orthorhombic CsPbBr₃, using the r2SCAN-rVV10 relaxed structure; DD-r2SCANH with spin-orbit coupling; calculated band gap: 2.33 eV